Calculated properties

r2SCAN run on Ta5Mo4Pd [P4/mmm] finished: formation energy per atom = -0.2 eV atom⁻¹
AM05 run on B2 TmAu finished: formation energy per atom = -0.9 eV atom⁻¹
r2SCAN run on Hf5CN4 [I4/m] finished: formation energy per atom = -1.8 eV atom⁻¹
r2SCAN+rVV10 run on Ge0.938Zn0.062Se [Pnma], randomly substituted solid solution finished: formation energy per atom = -0.2 eV atom⁻¹
r2SCAN run on Ca2Pt4ZnAl3 [P-4m2] finished: formation energy per atom = -1.0 eV atom⁻¹
r2SCAN run on chalcopyrite CuFeS2 finished: formation energy per atom = -0.5 eV atom⁻¹ [experimental value: formation enthalpy = -190.4 kJ/mol (tetragonal, 298 K)]
PBEsol run on MnAu9Cu2 [P4/mmm] finished: formation energy per atom = 0.0 eV atom⁻¹
r2SCAN+rVV10 run on SrAg2ZrCl8 [P-1] finished: formation energy per atom = -1.8 eV atom⁻¹
r2SCAN run on Mg2Ga [P-62c] finished: formation energy per atom = -0.2 eV atom⁻¹ [experimental value: formation enthalpy = -27.2 kJ/mol, or -0.0941 eV/atom (derived from measured fusion and liquid mixing enthalpies, fusion and mixing calorimetry)]
r2SCAN run on RhSi3P3 [P1] finished: formation energy per atom = -0.4 eV atom⁻¹
r2SCAN+rVV10 run on Bi4SnTe7 [P-3m1] finished: formation energy per atom = -0.3 eV atom⁻¹ [experimental value: formation enthalpy = -255.8 kJ/mol (298 K, EMF)]
r2SCAN+rVV10 run on Re3Te8Cl3 [P21212] finished: formation energy per atom = -0.4 eV atom⁻¹
r2SCAN run on Y4Cu5As8 [Amm2] finished: formation energy per atom = -0.8 eV atom⁻¹
r2SCAN+rVV10 run on ZrS2Br2 [P-1] finished: formation energy per atom = -1.4 eV atom⁻¹
r2SCAN+rVV10 run on CeBr2F [R3m] finished: formation energy per atom = -3.0 eV atom⁻¹
r2SCAN run on TaNbC2 [R-3m] finished: formation energy per atom = -0.7 eV atom⁻¹
rMS-RPBEl run on Mn6FeGaN2 [Fm-3m] (remark: doubtful: it includes the strain energy of another functional's geometry) finished: formation energy per atom = 0.0 eV atom⁻¹
r2SCAN+D3(BJ) run on NaLi5Se6 [R32] (remark: doubtful: it includes the strain energy of another functional's geometry) finished: formation energy per atom = -1.0 eV atom⁻¹
r2SCAN run on Ti7Ge [Pma2] finished: formation energy per atom = -0.2 eV atom⁻¹
r2SCAN+rVV10 run on GaTi2VO8 [P2/c] finished: formation energy per atom = -2.9 eV atom⁻¹
AM05 run on CsNaSe [P-6m2] finished: formation energy per atom = -1.0 eV atom⁻¹
r2SCAN run on TaTi2W3 [Amm2] finished: formation energy per atom = 0.0 eV atom⁻¹
optB86b-vdW run on defect chalcopyrite ZnGa2S4 finished: formation energy per atom = -0.8 eV atom⁻¹
LDA run on Hg2Ga3AlIn2 [Immm] finished: formation energy per atom = 0.1 eV atom⁻¹
r2SCAN run on Ag2ZnSiTeSe3 [Cm] finished: formation energy per atom = -0.4 eV atom⁻¹
PBEsol run on GdVO4 [I41/amd] finished: formation energy per atom = -3.1 eV atom⁻¹
r2SCAN+SOC run on Ba2Ir2BGe2 [C2/m] (remark: doubtful: it includes the strain energy of another functional's geometry) finished: formation energy per atom = -0.7 eV atom⁻¹
MACE-MPA-0 (machine-learned potential) run on Ti3NbAl12 [Im-3m] finished: formation energy per atom = -0.4 eV atom⁻¹
r2SCAN run on AcNiC2 [Cc] finished: formation energy per atom = -0.2 eV atom⁻¹
MS2 run on SC16 GaAs (remark: doubtful: it includes the strain energy of another functional's geometry) finished: formation energy per atom = -0.2 eV atom⁻¹ [experimental value: GaAs (F-43m): formation enthalpy = -17 kcal/mol (298 K)]
r2SCAN+D4 run on silver subfluoride (Ag2F) finished: formation energy per atom = -0.9 eV atom⁻¹ [experimental value: formation enthalpy = -210.9 kJ/mol, or -0.7286 eV/atom (298 K)]
r2SCAN+rVV10 run on KTa2Te4 [C2/m] finished: formation energy per atom = -0.6 eV atom⁻¹